Computed values

Q: What does SevenNet-0 (machine-learned potential) give for MoPtNi2 (Pmm2, orthorhombic)?
A: The volume of the unit cell is 52.45 Å³ and the number of formula units Z is 1.

Task: estimate the r2SCAN+rVV10 result for NiPCl8 (F-43m, cubic).
Answer: volume of the unit cell (Z = 4) 1082 Å³